First-principles data

| compound | symmetry | system | functional | remark | electronic density of states near the Fermi level (within about 0.4 eV) [states/eV per atom] |
|---|---|---|---|---|---|
| orthorhombic Fe3Pt4Ni intermetallic | Pmma | Cu substitutional on Fe (CuFe) (site 2 of 3), 1 out of 12 | r2SCAN+rVV10 | doubtful: the cells may differ in a second way, such as a distortion that only some of them made, so their differences needn't come from the stated change | 0.582 |